Simulation summary

When tetragonal titanium silicide Ti$_{3}$Si in P4$_{2}$/n (double counting: fixed, bands: pbesol, kelvin: 600) is calculated with PBEsol+DMFT at 600 K with a fixed double counting, the percentage of magnetic-ion-derived states at the poorer edge of the DMFT gap E$_{g}$, reported as 0 if E$_{g}$ is zero or set by a wide band is 0.00 % and the electronic heat capacity coefficient by DMFT is 12.8 mJ/(mol K²).

When tetragonal NbV$_{5}$In$_{2}$ intermetallic in P$\bar{4}$m2 (double counting: fixed, bands: r2scan, kelvin: 600) is calculated with r²SCAN+DMFT at 600 K with a fixed double counting, the percentage of magnetic-ion-derived states at the poorer edge of the DMFT gap E$_{g}$, reported as 0 if E$_{g}$ is zero or set by a wide band is 0.00 % and the electronic heat capacity coefficient by DMFT is 61.6 mJ/(mol K²).